[LDA (VWN)] C15 PuNi2 (space group Fd-3m) (remark: other calculations of this phase find no net moment): total magnetic moment = 5.04 μB/formula unit